Calculated properties

Q: What does r²SCAN+rVV10 with HSE06 band edges give for V_Se in Sr4Se3S [P4/mmm] (site 1c at 0.5 0.5 0, in the growth that favours it most) (remark: further charges may be stable)?
A: The formation energy at the VBM for charge state +2 is -3.46 eV, the formation energy at the VBM for charge state +1 is -2.15 eV and the formation energy at the VBM for charge state 0 is 0.45 eV.

Task: estimate the r²SCAN with HSE06 band edges result for Se vacancy in Cu2ZnSnSe4 [I-42m] (in the growth that favours it most).
Answer: formation energy at the VBM for charge state 0 1.37 eV and formation energy at the VBM for charge state -1 2.67 eV

Q: What does r²SCAN with HSE06 band edges give for Ga on Bi's site in Bi25GaO39 [P1] (site 1a at 0.25 0.07 0.58, in the growth that favours it most) (remark: further charges may be stable)?
A: The formation energy at the VBM for charge state 0 is 0.54 eV, the formation energy at the VBM for charge state -1 is 3.65 eV and the formation energy at the VBM for charge state -2 is 6.14 eV.

Q: What does r²SCAN+rVV10 with HSE06 band edges give for O vacancy in Sb2S6O21 [P-1] (site 2i at 0.38 0.09 0.09, in the growth that favours it most) (remark: further charges may be stable)?
A: The formation energy at the VBM for charge state +1 is -0.26 eV and the formation energy at the VBM for charge state 0 is 0.84 eV.

Q: What does r²SCAN with HSE06 band edges give for V_O in Ti3SnO8 [Immm] (site 4i at 0 0 0.31, in the growth that favours it most) (remark: further charges may be stable; By its imaginary polar vibration the perfect crystal would distort at 0 K, and these numbers are for the undistorted form)?
A: The formation energy at the VBM for charge state +2 is -3.93 eV and the formation energy at the VBM for charge state +1 is -0.86 eV.

Task: estimate the r²SCAN with HSE06 band edges result for H_i in AgMgAsO4 [I-4] (in equilibrium with the phases into which the crystal would decompose).
Answer: formation energy at the VBM for charge state +1 -0.61 eV and formation energy at the VBM for charge state -1 4.40 eV

Task: estimate the r²SCAN with HSE06 band edges result for F on O's site in gamma-Ca2SiO4 [Pnma] (site 4c at 0.04 0.25 0.7, in the growth that favours it most).
Answer: formation energy at the VBM for charge state +1 -2.69 eV, formation energy at the VBM for charge state 0 1.84 eV and formation energy at the VBM for charge state -1 6.15 eV

Task: estimate the r²SCAN with HSE06 band edges result for V_Hf in Y2Hf2O5Se2 [I4/mmm] (in the growth that favours it most) (remark: further charges may be stable).
Answer: formation energy at the VBM for charge state -3 8.48 eV and formation energy at the VBM for charge state -4 9.36 eV

Task: estimate the r²SCAN with HSE06 band edges result for P on Si's site in Ba3Ca2Si2N6 [C2/c] (in the growth that favours it most) (remark: further charges may be stable).
Answer: formation energy at the VBM for charge state +1 -1.64 eV and formation energy at the VBM for charge state -1 3.92 eV

Q: What does r²SCAN+rVV10 with HSE06 band edges give for V_Se in tin hexaselenohypodiphosphate (Sn2P2Se6) [P21/c] (site 4e at 0.1 0.19 0.94, in the growth that favours it most)?
A: The formation energy at the VBM for charge state +2 is 0.26 eV, the formation energy at the VBM for charge state +1 is 0.69 eV, the formation energy at the VBM for charge state 0 is 0.52 eV, the formation energy at the VBM for charge state -1 is 2.17 eV and the formation energy at the VBM for charge state -2 is 3.28 eV.

Task: estimate the r²SCAN with HSE06 band edges result for N_Ga in Ga7BN8 [Cm] (site 4b at 0.27 0.25 0.51, in the growth that favours it most) (remark: further charges may be stable).
Answer: formation energy at the VBM for charge state 0 7.93 eV

Task: estimate the r²SCAN+rVV10 with HSE06 band edges result for N_Te in wurtzite zinc telluride (in the growth that favours it most).
Answer: formation energy at the VBM for charge state 0 2.62 eV and formation energy at the VBM for charge state -1 2.71 eV

Task: estimate the r²SCAN+rVV10 with HSE06 band edges result for Cr_Sb in SrSb2F12 [P-1] (in the growth that favours it most).
Answer: formation energy at the VBM for charge state +1 -1.76 eV, formation energy at the VBM for charge state -1 4.36 eV, formation energy at the VBM for charge state -2 10.98 eV and formation energy at the VBM for charge state -3 18.30 eV

Task: estimate the r²SCAN with HSE06 band edges result for Mg_Cu in Bi2CuSbO6 [P21/c] (in the growth that favours it most).
Answer: formation energy at the VBM for charge state +1 -0.72 eV and formation energy at the VBM for charge state -1 3.12 eV

Task: estimate the r²SCAN with HSE06 band edges result for Ga_Ag in Ag2GaAlO4 [P-3m1] (in equilibrium with the phases into which the crystal would decompose) (remark: further charges may be stable).
Answer: formation energy at the VBM for charge state +2 1.51 eV, formation energy at the VBM for charge state +1 2.50 eV and formation energy at the VBM for charge state 0 3.73 eV

Task: estimate the r²SCAN with HSE06 band edges result for C_N in wurtsalt ZnZrN2 (site 1c at 2/3 1/3 0.19, in equilibrium with the phases into which the crystal would decompose) (remark: further charges may be stable).
Answer: formation energy at the VBM for charge state 0 2.85 eV and formation energy at the VBM for charge state -1 3.55 eV

Q: What does r²SCAN+rVV10 with HSE06 band edges give for V_S in Ag2HgGeTe2S2 [C2] (in the growth that favours it most) (remark: further charges may be stable)?
A: The formation energy at the VBM for charge state 0 is 0.86 eV.

Task: estimate the r²SCAN with HSE06 band edges result for Sr_Ag in chalcopyrite silver selenogallate (in the growth that favours it most) (remark: further charges may be stable).
Answer: formation energy at the VBM for charge state +1 0.46 eV and formation energy at the VBM for charge state 0 1.84 eV

Task: estimate the r²SCAN with HSE06 band edges result for V_O in HgCdO2 [C2/m] (in equilibrium with the phases into which the crystal would decompose) (remark: further charges may be stable; The perfect crystal gains by a distortion that a defect or a carrier set off in another calculation, so it is probably unstable at 0 K, and these numbers are for the undistorted form).
Answer: formation energy at the VBM for charge state +1 0.10 eV and formation energy at the VBM for charge state 0 0.81 eV

Task: estimate the r²SCAN with HSE06 band edges result for Ga_Al in MgTiIrAl [F-43m] (in the growth that favours it most).
Answer: formation energy at the VBM for charge state 0 0.03 eV

Task: estimate the r²SCAN with HSE06 band edges result for Al_i in GaAl3N4 [Pmn21] (in the growth that favours it most) (remark: further charges may be stable).
Answer: formation energy at the VBM for charge state +3 -0.18 eV and formation energy at the VBM for charge state -2 20.33 eV

Q: What does r²SCAN with HSE06 band edges give for Cu_i in rutile magnesium difluoride [P42/mnm] (in the growth that favours it most) (remark: further charges may be stable)?
A: The formation energy at the VBM for charge state +3 is -4.91 eV, the formation energy at the VBM for charge state +2 is -4.72 eV, the formation energy at the VBM for charge state +1 is -1.42 eV, the formation energy at the VBM for charge state 0 is 6.29 eV and the formation energy at the VBM for charge state -1 is 14.05 eV.

Task: estimate the r²SCAN with HSE06 band edges result for Zn vacancy in Zn4BeS5 [I-4m2] (site 4e at 0 0 0.2, in the growth that favours it most) (remark: further charges may be stable).
Answer: formation energy at the VBM for charge state +4 2.30 eV, formation energy at the VBM for charge state +3 1.82 eV, formation energy at the VBM for charge state +2 1.85 eV, formation energy at the VBM for charge state 0 2.77 eV, formation energy at the VBM for charge state -1 3.21 eV and formation energy at the VBM for charge state -2 4.45 eV

Q: What does r²SCAN+rVV10 with HSE06 band edges give for Ge vacancy in GeAsS [Pnna] (site 4c at 0.25 0 0.24, in the growth that favours it most) (remark: further charges may be stable)?
A: The formation energy at the VBM for charge state +2 is 1.66 eV, the formation energy at the VBM for charge state +1 is 2.19 eV, the formation energy at the VBM for charge state 0 is 2.65 eV, the formation energy at the VBM for charge state -1 is 3.43 eV and the formation energy at the VBM for charge state -2 is 5.26 eV.

Task: estimate the r²SCAN with HSE06 band edges result for Cr_Si in high-barium disilicate (site 8f at 0.07 0.11 0.77, in the growth that favours it most).
Answer: formation energy at the VBM for charge state +2 -1.75 eV, formation energy at the VBM for charge state +1 -0.97 eV, formation energy at the VBM for charge state 0 1.13 eV, formation energy at the VBM for charge state -1 5.50 eV, formation energy at the VBM for charge state -2 11.43 eV and formation energy at the VBM for charge state -3 18.36 eV

Q: What does r²SCAN+rVV10 with HSE06 band edges give for S_N in C2H9BKN [P21/c] (in equilibrium with the phases into which the crystal would decompose)?
A: The formation energy at the VBM for charge state 0 is 3.55 eV and the formation energy at the VBM for charge state -1 is 6.65 eV.

Q: What does r²SCAN+rVV10 with HSE06 band edges give for Cu_i in PNF2 [Cmc21] (in the growth that favours it most)?
A: The formation energy at the VBM for charge state 0 is 3.79 eV and the formation energy at the VBM for charge state -1 is 6.90 eV.

Q: What does r²SCAN with HSE06 band edges give for C_O in La2AgP2O [C2/m] (in the growth that favours it most) (remark: further charges may be stable)?
A: The formation energy at the VBM for charge state +2 is 4.73 eV, the formation energy at the VBM for charge state -1 is 3.96 eV and the formation energy at the VBM for charge state -2 is 4.14 eV.

Task: estimate the r²SCAN with HSE06 band edges result for Co_Cu in BaCu2GeS4 [P3121] (in the growth that favours it most) (remark: further charges may be stable).
Answer: formation energy at the VBM for charge state +1 -0.36 eV, formation energy at the VBM for charge state 0 0.58 eV, formation energy at the VBM for charge state -1 2.87 eV and formation energy at the VBM for charge state -2 5.79 eV

Q: What does r²SCAN+rVV10 with HSE06 band edges give for Sn_In in In2AsP [I-42d] (in the growth that favours it most)?
A: The formation energy at the VBM for charge state +1 is -0.59 eV and the formation energy at the VBM for charge state 0 is 0.31 eV.

Task: estimate the r²SCAN with HSE06 band edges result for V_O in Zn2WO4 [C2/c] (site 8f at 0.15 0.29 0.68, in the growth that favours it most).
Answer: formation energy at the VBM for charge state +2 1.01 eV, formation energy at the VBM for charge state +1 1.45 eV, formation energy at the VBM for charge state 0 2.19 eV, formation energy at the VBM for charge state -1 3.27 eV and formation energy at the VBM for charge state -2 4.64 eV

Task: estimate the r²SCAN+rVV10 with HSE06 band edges result for Se_Si in silicon(IV) selenide (SiSe2) [I-42d] (in the growth that favours it most).
Answer: formation energy at the VBM for charge state +2 0.72 eV, formation energy at the VBM for charge state +1 0.99 eV, formation energy at the VBM for charge state 0 1.57 eV, formation energy at the VBM for charge state -1 3.37 eV, formation energy at the VBM for charge state -2 5.78 eV and formation energy at the VBM for charge state -3 9.08 eV